Simulation summary

With DFT-r2SCAN, we obtain for monoclinic RbK2AlF6 (rubidium potassium aluminum fluoride) in P21/c a Rb 4p orbital occupancy per atom of 6.0, a centroid of the occupied Rb 4p PDOS (E_VBM = 0) of -7.08 eV, a K 3p orbital occupancy per atom of 6.0, a centroid of the occupied K 3p PDOS (E_VBM = 0) of -9.74 eV, an Al 3p orbital occupancy per atom of 0.5 and a centroid of the occupied Al 3p PDOS (E_VBM = 0) of -2.50 eV.